{"formula": "monoclinic RuGe2", "sg": "#12", "xc": "ab initio molecular dynamics (r2SCAN, at a learned potential's melting point)", "heat of fusion by ab initio dynamics [kJ/mol]": 76.5, "change of volume on melting [%]": 9.4, "volume of the crystal at the calculated melting point, by ab initio dynamics [Å³ per atom]": 16.27, "density of the melt at the calculated melting point, by ab initio dynamics [g/cm³]": 7.66, "mean diffusion coefficient of the melt's atoms at the calculated melting point, by ab initio dynamics [10⁻⁵ cm²/s]": 0.7, "density of states at the Fermi level of the melt at the calculated melting point, by ab initio dynamics [per eV and atom]": 0.50}
{"formula": "Cr4Al3", "sg": "I4/mmm", "case": "+1.6% biaxial strain in the (001) plane, other dimensions held", "xc": "PBEsol+DMFT", "electronic heat capacity coefficient γ [mJ/(mol K²)]": 23.541}
{"formula": "TaNb2Te2Se4", "sg": "P3m1", "xc": "r2SCAN+rVV10", "energy above hull [meV/atom]": 61, "cohesive energy [eV/atom]": 4.97, "states at Fermi level [per eV per atom]": 0.43, "unenhanced Sommerfeld coefficient [mJ/(mol K²)]": 9.09, "density [g/cm³]": 6.96, "formation energy with spin-orbit coupling [eV/atom]": -0.778}
{"formula": "CaRuSn", "sg": "P4/nmm", "xc": "r²SCAN", "energy above hull [meV/atom]": 49, "cohesive energy [eV/atom]": 4.33, "states at Fermi level [per eV per atom]": 0.30, "unenhanced Sommerfeld coefficient [mJ/(mol K²)]": 2.13, "density [g/cm³]": 6.06, "formation energy with spin-orbit coupling [eV/atom]": -0.450}
{"formula": "trigonal BaMgVF6", "sg": "#163", "xc": "r2SCAN+U", "isochoric heat capacity (50 K) [J/(mol K)]": 45.0, "isochoric heat capacity (100 K) [J/(mol K)]": 96.3, "isochoric heat capacity (200 K) [J/(mol K)]": 164.7, "isochoric heat capacity (298 K) [J/(mol K)]": 192.6, "isochoric heat capacity (600 K) [J/(mol K)]": 216.0, "isochoric heat capacity (1000 K) [J/(mol K)]": 221.4}
{"formula": "rhombohedral CoAlO3", "sg": "#148", "xc": "r2SCAN+U", "vibrational entropy (50 K) [J/(mol K)]": 0.5, "vibrational entropy (100 K) [J/(mol K)]": 5.5, "vibrational entropy (200 K) [J/(mol K)]": 27.5, "vibrational entropy (298 K) [J/(mol K)]": 54.0, "vibrational entropy (600 K) [J/(mol K)]": 122.0, "vibrational entropy (1000 K) [J/(mol K)]": 181.0}
{"formula": "orthorhombic La6Au5Zn", "sg": "#71", "xc": "r²SCAN", "energy above hull [meV/atom]": 51, "cohesive energy [eV/atom]": 4.27, "states at Fermi level [per eV per atom]": 0.69, "unenhanced Sommerfeld coefficient [mJ/(mol K²)]": 19.7, "density [g/cm³]": 9.71, "formation energy with spin-orbit coupling [eV/atom]": -0.771}
{"formula": "cubic WCo3", "sg": "#223", "xc": "PBEsol+DMFT", "electronic heat capacity coefficient γ [mJ/(mol K²)]": 42.44}
{"formula": "monoclinic Ho2NiB4O10", "sg": "#14", "xc": "r2SCAN+U", "vibrational entropy (50 K) [J/(mol K)]": 8, "vibrational entropy (100 K) [J/(mol K)]": 41, "vibrational entropy (200 K) [J/(mol K)]": 122, "vibrational entropy (298 K) [J/(mol K)]": 207, "vibrational entropy (600 K) [J/(mol K)]": 422, "vibrational entropy (1000 K) [J/(mol K)]": 615}
{"formula": "Ca2ScRhO6", "sg": "P21/c", "xc": "r²SCAN", "energy above hull [meV/atom]": 9, "cohesive energy [eV/atom]": 5.65, "states at Fermi level [per eV per atom]": 0.35, "unenhanced Sommerfeld coefficient [mJ/(mol K²)]": 8.3, "density [g/cm³]": 4.57}
{"formula": "LaRuFeP2", "sg": "I-4m2", "case": "(100) surface, 3.9 Å film", "xc": "PBEsol+DMFT", "electronic heat capacity coefficient γ [mJ/(mol K²)]": 49.055}
{"formula": "monoclinic La6SnP2Te3", "sg": "#12", "xc": "r2SCAN+rVV10", "energy above hull [meV/atom]": 21, "cohesive energy [eV/atom]": 5.36, "states at Fermi level [per eV per atom]": 0.41, "unenhanced Sommerfeld coefficient [mJ/(mol K²)]": 11.8, "density [g/cm³]": 6.04, "formation energy with spin-orbit coupling [eV/atom]": -1.734}
{"formula": "trigonal MnPtRhO6", "sg": "#163", "xc": "r²SCAN", "energy above hull [meV/atom]": 169, "cohesive energy [eV/atom]": 4.52, "states at Fermi level [per eV per atom]": 0.36, "unenhanced Sommerfeld coefficient [mJ/(mol K²)]": 7.65, "density [g/cm³]": 8.33, "formation energy with spin-orbit coupling [eV/atom]": -1.041}
{"formula": "hexagonal TaMoC2", "sg": "#187", "case": "sheared by +6.75% between the [0001] and [11-20] axes", "xc": "PBEsol+DMFT", "electronic heat capacity coefficient γ [mJ/(mol K²)]": 4.844}
{"formula": "monoclinic La3Au3In8", "sg": "#12", "xc": "r²SCAN", "energy above hull [meV/atom]": 46, "cohesive energy [eV/atom]": 3.55, "states at Fermi level [per eV per atom]": 0.40, "unenhanced Sommerfeld coefficient [mJ/(mol K²)]": 13.2, "density [g/cm³]": 9.15, "formation energy with spin-orbit coupling [eV/atom]": -0.618}
{"formula": "tetragonal Ce2RhIn8", "sg": "#123", "xc": "r²SCAN", "isochoric heat capacity (50 K) [J/(mol K)]": 139, "isochoric heat capacity (100 K) [J/(mol K)]": 224, "isochoric heat capacity (200 K) [J/(mol K)]": 260, "isochoric heat capacity (298 K) [J/(mol K)]": 267, "isochoric heat capacity (600 K) [J/(mol K)]": 273, "isochoric heat capacity (1000 K) [J/(mol K)]": 274}
{"formula": "w-BN", "sg": "P63mc", "experiment": "linear thermal expansion coefficient = 2.7 10⁻⁶/K (wurtzite (w-BN)), heat capacity = 16.63 J/(mol K) (wurtzite, 298 K); BN (α, P63/mmc): standard entropy = 3.67 cal/(mol K) (298 K)", "xc": "r²SCAN", "mean linear thermal expansion coefficient at 300 K [10⁻⁶/K]": 1.621, "mean Grüneisen parameter at 300 K": 0.842, "heat capacity at constant pressure at 300 K [J/(mol K)]": 16.138, "entropy at 298.15 K [J/(mol K)]": 6.522}
{"formula": "B2 ScPt", "xc": "GGA-PBEsol", "mean linear thermal expansion coefficient at 300 K [10⁻⁶/K]": 13.47, "mean Grüneisen parameter at 300 K": 2.640, "heat capacity at constant pressure at 300 K [J/(mol K)]": 50.08, "entropy at 298.15 K [J/(mol K)]": 86.24}
{"formula": "orthorhombic NbAl", "sg": "#65", "xc": "r²SCAN", "lowest optical phonon at the zone centre (negative if imaginary) [cm⁻¹]": 186.5, "mean linear thermal expansion coefficient at 300 K [10⁻⁶/K]": 7.419, "mean Grüneisen parameter at 300 K": 1.513, "heat capacity at constant pressure at 300 K [J/(mol K)]": 45.92, "entropy at 298.15 K [J/(mol K)]": 51.90}
{"formula": "tetragonal LaY2Co2B2O3", "sg": "#139", "xc": "PBEsol+DMFT", "electronic heat capacity coefficient γ [mJ/(mol K²)]": 7.74}
{"formula": "V6Mo5Ir", "sg": "Immm", "xc": "r²SCAN", "energy above hull [meV/atom]": 7, "cohesive energy [eV/atom]": 5.55, "states at Fermi level [per eV per atom]": 0.51, "unenhanced Sommerfeld coefficient [mJ/(mol K²)]": 14.4, "density [g/cm³]": 9.56, "formation energy with spin-orbit coupling [eV/atom]": -0.272}
{"formula": "tetragonal TaRh", "sg": "#123", "xc": "PET-OMAD-S (machine-learned potential)", "entropy at 298.15 K [J/(mol K)]": 74.10}
{"formula": "trigonal Sc2Ti5Ge2N10", "sg": "#164", "xc": "r2SCAN+rVV10, harmonic", "ratio of the lowest phonon gap's upper edge to its lower (1 if there is no gap) by r2SCAN": 1.11, "zero-point energy by r2SCAN [meV per atom]": 77.5, "vibrational entropy at 298 K by r2SCAN [J/(mol K)]": 276}
{"formula": "Sr2NiAuAl4", "sg": "Amm2", "case": "-3% biaxial strain in the (001) plane", "xc": "PBEsol+DMFT", "electronic heat capacity coefficient γ [mJ/(mol K²)]": 9.632}